DFT results

crystal & symmetry & theory & volume per atom [Å3/atom] \\
\hline
SrAu4Ga2Al & R-3m & DFT-r2SCAN & 20.2 \\
RbBaPdTaO6 & F-43m & r2SCAN+rVV10 & 12.9 \\